Computed values

According to r2SCAN+SOC, orthorhombic AuAgNa2Te2 in Ama2 (remark: doubtful: it includes the strain energy of another functional's geometry) has a ΔE relative to the P-6m2 configuration of 4.359 meV per atom.